First-principles data

r²SCAN, initial state alone run on Ho₃CrO₆ (R3̄, #148), element: O finished: mean initial-state estimate of the O 1s binding energy = 527.50 eV, range of the initial-state estimates of O 1s over the sites = 0.08 eV